compound  symmetry  case  measured  method  remark  result
Ca₂VO₇As  Cm  -  -  DFT-r2SCAN  -  bulk modulus 84 GPa
In₂TeSe₄  I4/m  -  -  MPB, on r²SCAN+rVV10 with the gap of HSE06  -  least pitch of two waveguides at 1550 nm 1063 nm
Mn₉Nb₂Ta  R3̄m  -  -  DFT-r2SCAN  -  field gradient Vzz (Ta) -12.7 ×10²¹ V/m²; field gradient's asymmetry (Ta) 0.23; quadrupole coupling size (Ta) 972 MHz; highest NQR line (Ta) 207 MHz; field gradient Vzz (Nb) -1.74 ×10²¹ V/m²; field gradient's asymmetry (Nb) 0.82
Ir₂TaZrCa  I4̄m2  -  -  DFT-r2SCAN  -  interband ε2 (3 eV) 11; interband ε2 (5 eV) 12
ZrS₂  P2₁/m  at 300 K  ZrS2 (P-3m1): thermal conductivity 2.22 W/(m K)  DFT-r2SCAN  -  lattice thermal conductivity (a) 6.5 W/(m K); lattice thermal conductivity (b) 11 W/(m K); lattice thermal conductivity (c) 11 W/(m K)
InCl₃  R3̄  at 3 GPa  -  MACE-MPA-0+D3(BJ) (machine-learned potential)  -  volume 23 Å³ per atom
VRh₂Ge  Pmmn  -  -  DFT-r2SCAN  -  calculated band gap 0.0 eV
Be₂TeSe  Cmmm  -  -  DFT-r2SCAN  -  electron effective mass 0.44 electron masses
Pd₃Ta₂Se₈  Pbam  substitutional Br impurity at the Se site (BrSe), site 4h at 0.07 0.38 0.5  -  r²SCAN with HSE06 band edges  -  zero phonon line (hole capture at charge 0) 0.84 eV; relaxation energy (hole capture at charge 0) 0.07 eV; emission peak if radiative (hole capture at charge 0) 0.77 eV; emission width at 300 K (hole capture at charge 0) 0.14 eV
(Al₂O₃)₀.₇₄₃(B₂O₃)₀.₀₉₅(Li₂O)₀.₀₆₇(SiO₂)₀.₀₉₅ glass  -  -  -  r²SCAN+rVV10  a learned potential made the glass; this method failed its lab check; its conductivities tend to be low  Allen-Feldman thermal conductivity (600 K) 1.63 W/(m K)
Li4I3Br  Pmn21  -  -  DFT-r2SCAN  -  r2SCAN gap without the coupling 5.16 eV
NiAg₂F₅  Pbam  -  -  r²SCAN+U  has imaginary modes; without LO-TO splitting  highest zone-center phonon 425 cm⁻¹